DFT results

We ran r²SCAN+D3 on ZnBr2 (space group I41/acd, No. 142) and found that its unit cell volume (96 atoms) is 2781 Å³. We ran DFT-PBEsol on Pb4FeSb6S14 (space group P21/c, No. 14) and found that its unit cell volume (Z = 2) is 1128 Å³. We ran MACE-MPA-0 (machine-learned potential) on zinc-blende SiGe and found that its unit cell volume is 173.6 Å³ and its number of formula units Z is 4. When Ti3Si4C7 (space group R3m, No. 160) is calculated with BEEF-vdW, the unit cell volume (hexagonal axes) is 488.5 Å³ and the number of atoms in the cell is 42. We ran DFT-PBE on InGaAl2O6 (space group R3, No. 146) and found that its unit cell volume (hexagonal axes) is 303.5 Å³ and its number of formula units Z is 3. We ran DFT (r2SCAN) on MgNi2Si2 (space group Cmcm, No. 63) and found that its unit cell volume (20 atoms) is 279.0 Å³. When Mg6InAl (space group P4/mmm) is calculated with mBEEF, the unit cell volume (8 atoms) is 169.8 Å³. When BaAc2Te4 (space group I-42d, No. 122) is calculated with r²SCAN+rVV10, the unit cell volume (Z = 4) is 1022 Å³. We ran DFT-PBE on FeAlN2O8 (space group C2, No. 5) and found that its unit cell volume (24 atoms) is 271.7 Å³. We ran TM on ZrAuSn (space group Pnma, No. 62) and found that its unit cell volume is 243.3 Å³, its number of formula units Z is 4 and its volume per atom is 20.27 Å³. We ran LAK on delta-TaN (space group Fm-3m, No. 225) and found that its unit cell volume (Z = 4) is 87.46 Å³ and its volume per atom is 10.93 Å³. We ran DFT-PBEsol on RuCo2Pt5Ni2 (space group P2/m, No. 10) and found that its unit cell volume (10 atoms) is 131.9 Å³ and its volume per atom is 13.19 Å³. We ran PET-OMat-S (machine-learned potential) on ReFePt4Ga2 (space group R-3m, No. 166) and found that its unit cell volume (hexagonal axes) is 366.0 Å³, its number of atoms in the cell is 24 and its volume per atom is 15.25 Å³. When Rb2K3NaF6 (space group C2/m, No. 12) is calculated with DFT (r2SCAN), the unit cell volume (24 atoms) is 454.8 Å³ and the volume per atom is 18.95 Å³. When cubic Rb2TeI6 is calculated with B3LYP, the unit cell volume (36 atoms) is 1809 Å³ and the volume per atom is 50.26 Å³. When GeBiSbS4 (space group R3m) is calculated with rev-vdW-DF2, the unit cell volume (hexagonal axes, Z = 3) is 497.9 Å³ and the volume per atom is 23.71 Å³. We ran DFT (r2SCAN) on Ca6PdPt2 (space group Immm, No. 71) and found that its unit cell volume is 507.4 Å³ and its number of formula units Z is 2. We ran PBE+D3(BJ) on InSbTe3 (space group R3m) and found that its unit cell volume (hexagonal axes) is 461.9 Å³ and its number of atoms in the cell is 15. We ran DFT (r2SCAN) on Cs2Rb2BaSrTh2O8 (space group C2/m, No. 12) and found that its unit cell volume is 665.6 Å³, its number of formula units Z is 2 and its volume per atom is 20.80 Å³. We ran r²SCANh on PbVO2(SeO3)F (space group Pbca) and found that its unit cell volume (72 atoms) is 1038 Å³. When K2TcO3 (space group C2/m, No. 12) is calculated with DFT (r2SCAN), the unit cell volume is 341.3 Å³ and the number of atoms in the cell is 24. When HfVMo2N4 (space group Pmm2, No. 25) is calculated with DFT (r2SCAN), the unit cell volume (8 atoms) is 79.90 Å³ and the volume per atom is 9.988 Å³. We ran r²SCAN+rVV10 on Y8Ru4N3 (space group P4mm, No. 99) and found that its unit cell volume is 280.2 Å³ and its number of atoms in the cell is 15. When ErCdGa (space group P-62m, No. 189) is calculated with DFT (r2SCAN), the unit cell volume (Z = 3) is 192.1 Å³. We ran r²SCAN+rVV10 on C5H9NO2 (space group P212121) and found that its unit cell volume (Z = 4) is 520.2 Å³. We ran r²SCAN+rVV10 on Rb2CeNpS6 (space group Fm-3m, No. 225) and found that its unit cell volume is 1126 Å³ and its number of atoms in the cell is 40. We ran hybrid DFT (HSE06) on Ag2MgGeO4 (space group I-4, No. 82) and found that its unit cell volume (Z = 2) is 222.1 Å³. When In3GaP3Sb (space group Pm, No. 6) is calculated with r²SCAN+SOC, the unit cell volume is 212.0 Å³ and the number of formula units Z is 1. When double perovskite Ba2MgWO6 (space group Fm-3m, No. 225) is calculated with vdW-DF3-opt2, the unit cell volume (40 atoms) is 532.4 Å³. When Zn2CrS4 (space group P21/m, No. 11) is calculated with r²SCAN+rVV10, the unit cell volume (Z = 4) is 536.5 Å³. When Ti6B2C3O2 (space group R-3m, No. 166) is calculated with DFT (r2SCAN), the unit cell volume (hexagonal axes) is 377.5 Å³ and the number of atoms in the cell is 39. We ran SevenNet-l3i5 (machine-learned potential) on HgBi2F8 (space group C2/m, No. 12) and found that its unit cell volume (22 atoms) is 363.9 Å³.